First-principles data

r²SCAN run on nickel tin antimonide Ni4Sn3Sb (Pmm2), (001)-oriented surface, top layer Sn, then 2 Ni and Sb finished: vacuum work function = 4.4 eV
r²SCAN run on nickel boride NiB (Cmcm), (130)-oriented surface, spin-paired calculation finished: vacuum work function = 5.3 eV
HSE12s run on scandium oxide Sc2O (I4_1/amd), (101)-oriented surface, slab thickness = 11.9 Å finished: vacuum work function = 3.2 eV
r²SCAN run on Mg-Pd-Ga compound Mg3Pd4Ga (I4/mmm), (101)-oriented surface, top layer half a plane of Mg, then Pd finished: vacuum work function = 3.9 eV
HSE run on barium silver gallium germanide BaAg2GaGe, thin film exposing the (100) face, about 9 Å thick, orientation given in the ordered crystal's axes, with copper in place of the outermost silver finished: vacuum work function = 2.7 eV
r²SCAN run on Ti2GeSi(100) surface (Amm2), top layer TiGe, then TiSi finished: vacuum work function = 4.0 eV
r²SCAN run on FeB-type ZrSi(110) surface finished: vacuum work function = 3.7 eV
r²SCAN run on Ta-Ru compound TaRu3 (P-6m2), (0001)-oriented surface, top layer Ru, then Ru and Ta finished: vacuum work function = 4.7 eV
r2SCAN+rVV10 run on sodium tin telluride NaSn4Te5 (Immm), (011)-oriented surface finished: vacuum work function = 4.0 eV
r2SCAN+D3(BJ) run on vanadium molybdenum silicide V2MoSi (Ama2), (110)-oriented surface, slab thickness = 9.6 Å finished: vacuum work function = 4.1 eV
GGA-PBEsol run on scandium niobium silicide ScNbSi (P4/nmm), (100)-oriented surface, slab thickness = 7.7 Å finished: vacuum work function = 3.7 eV
vdW-DF2 run on scandium bismuth selenide Sc5Bi4Se (I4/mmm), (110)-oriented surface, slab thickness = 11.7 Å finished: vacuum work function = 3.9 eV
EV93 run on Ca-Mg-Cu compound CaMg2Cu4 (I4/mcm), (100)-oriented surface, slab thickness = 7.7 Å finished: vacuum work function = 3.5 eV
optB86b-vdW run on CrWCN(11-20) surface (P3m1), slab thickness = 8.4 Å finished: vacuum work function = 4.8 eV
r²SCAN run on Tm-Cr-Al compound TmCr4Al8 (I4/mmm), (100)-oriented surface, top layer Al, then Al and 4 Cr finished: vacuum work function = 4.6 eV
r²SCAN run on barium silicide BaSi2 (I4_1/amd), (110)-oriented surface finished: vacuum work function = 3.0 eV
r²SCAN run on L12 FePt3(110) surface, top layer 2 Pt, then FePt finished: vacuum work function = 4.9 eV
r²SCAN run on Sc5GeSe5 (C2/m), (101) surface finished: vacuum work function = 3.8 eV
r²SCAN run on Ta-W compound Ta3W4 (I4/mmm), (110)-oriented surface finished: vacuum work function = 4.8 eV
r²SCAN run on palladium arsenide Pd3As (I-4), (101)-oriented surface, top layer As, then Pd finished: vacuum work function = 4.8 eV
r²SCAN run on Ba-Ag-Zn compound Ba3Ag3Zn (Cmcm), (001)-oriented surface finished: vacuum work function = 2.6 eV
r²SCAN run on La-Ag-Al compound LaAg2Al3 (P6/mmm), (11-21)-oriented surface finished: vacuum work function = 4.0 eV
r²SCAN run on Sc-Ti-Ga compound ScTi2Ga4 (I4/mmm), (110)-oriented surface, top layer Ga, then 2 Ti finished: vacuum work function = 4.5 eV
r²SCAN run on niobium sulfide Nb3S5 (P1), (21-2)-oriented surface, top layer 3 Nb (out of 5 Nb), then NbS5 finished: vacuum work function = 5.1 eV